First-principles data

Compound, Symmetry, Method, Magnetic moment [μB/atom]
NbPSe, Immm, r2SCAN, 0.00